{"compound": "BaSrSnTiO6", "space_group": "Pmm2, No. 25", "method": "LDA", "volume of the conventional unit cell [Å³]": 127.4, "number of formula units Z": 1}
{"compound": "BaSrNiSbO6", "space_group": "F-43m", "method": "PBEsol", "unit-cell volume [Å³]": 493.7, "number of formula units Z": 4}
{"compound": "La2Zn2Al4SiGe", "space_group": "Amm2, No. 38", "method": "HSE06", "unit cell volume [Å³]": 395.1, "number of formula units Z": 2}
{"compound": "InCuO", "space_group": "P2/c, No. 13", "method": "MACE-MPA-0 (machine-learned potential)", "remark": "doubtful: it relaxed to a cell whose proportions differ from the given one's by over 8%", "conventional cell volume [Å³]": 220.5, "number of formula units Z": 4}